Calculated properties

r2SCAN run on GaLiSi2N4(103) [#82] (remark: may be polar) finished: surface energy = 2.8 J/m2
r2SCAN run on ZnNiTb(11-21) [#189], spin-paired calculation finished: surface energy = 1.3 J/m2
EAM (force field) run on NiCu3 [Pmmm], (110) surface, 6.1 Å film finished: surface energy = 2.2 J/m2
r²SCAN+rVV10 run on NiSe2 [P-1], (100) surface, no spin finished: surface energy = 0.5 J/m2
PBEsol run on HfZrO4 [Pmmn], (010) surface, 3.6 Å film finished: surface energy = 1.0 J/m2
PET-MAD-S 1.6 (machine-learned potential) run on NbTa5N6(10-10) [#189], film 4.5 angstroms in thickness finished: surface energy = 3.2 J/m2
r2SCAN run on Nd2TeS2(01-12) [#164] finished: surface energy = 0.6 J/m2
MACE-MPA-0 (machine-learned potential) run on PdTiSi2(100) [#31], film 7.8 angstroms in thickness finished: surface energy = 1.3 J/m2
r2SCAN run on V2ThSi2(112) [#139] finished: surface energy = 1.8 J/m2
r2SCAN run on TiW7 [Cmmm], (010) surface, 11.2 Å film finished: surface energy = 3.4 J/m2
PBE run on rutile germanium oxide(101), film 12.1 angstroms in thickness (remark: doubtful: it includes the strain energy of another functional's geometry) finished: surface energy = 1.5 J/m2
MACE-MPA-0 (machine-learned potential) run on Al2NP(100) [#115], film 8.9 angstroms in thickness finished: surface energy = 1.0 J/m2
r²SCAN+rVV10 run on Ni4YLa(111) [#216], spin-paired calculation finished: surface energy = 1.4 J/m2
PET-OMAD-S (machine-learned potential) run on rubidium trisulfide(100) [#36], film 7.4 angstroms in thickness finished: surface energy = 0.2 J/m2
PBE run on hexagonal La2O3 [P-3m1], (0001) surface, 18.6 Å film finished: surface energy = 0.6 J/m2
r2SCAN run on AlTi5Sb2(100) [#140] finished: surface energy = 1.6 J/m2
PBEsol run on rocksalt tin monotelluride(001), film 15.7 angstroms in thickness finished: surface energy = 0.3 J/m2
r²SCAN+rVV10 run on Ca2RuSi [P4/nmm], (001) surface finished: surface energy = 0.5 J/m2
SCAN run on L12 CuAu3(111), film 6.9 angstroms in thickness (remark: doubtful: it includes the strain energy of another functional's geometry) finished: surface energy = 1.0 J/m2
PBE run on TiO2 [P3121], (10-11) surface, 3.9 Å film finished: surface energy = 0.5 J/m2; vs measured: TiO2 (rutile, P42/mnm): mean surface energy 2.2 J/m² (anhydrous surface)
PBE run on Pa3Np [Pm-3m], (111) surface finished: surface energy = 1.5 J/m2
bond-order (force field) run on Cd3SeTe2(010) [#44], film 13.5 angstroms in thickness finished: surface energy = 0.6 J/m2
MACE-MPA-0 (machine-learned potential) run on Mn2CoFe(110) [#216], film 4.0 angstroms in thickness finished: surface energy = 2.2 J/m2
r²SCAN+rVV10 run on In3Pa(110) [#221] finished: surface energy = 1.4 J/m2
LDA run on AlInN2(11-20) [#156], film 10.0 angstroms in thickness (remark: doubtful: it includes the strain energy of another functional's geometry) finished: surface energy = 1.7 J/m2
MS2 run on AlMoB MAB phase(001), film 7.7 angstroms in thickness (remark: doubtful: it includes the strain energy of another functional's geometry) finished: surface energy = 3.1 J/m2
r2SCAN run on TiPtBa2O6(110) [#225] (remark: may be polar) finished: surface energy = 2.2 J/m2
r²SCAN+rVV10 run on RhLaGe2(001) [#63] finished: surface energy = 1.3 J/m2
r²SCAN+rVV10 run on Tl2Pd(101) [#140] finished: surface energy = 0.8 J/m2
r²SCAN+D4 run on tantalum oxynitride(10-11) [#166] finished: surface energy = 0.3 J/m2
LDA run on rock-salt PbSe [Fm-3m], (110) surface, 13.2 Å film (remark: doubtful: it includes the strain energy of another functional's geometry) finished: surface energy = 0.5 J/m2
PBE run on anyuiite (Pb2Au), (211) surface plane finished: surface energy = 0.4 J/m2